Ge₃SnSe₂Te₂ (P4mm), +1.6% uniaxial strain along [110], other dimensions held | mBEEF | total energy per atom referenced to zero strain: 2.696 meV/atom | σ_uniaxial (tensile > 0): 1.991 GPa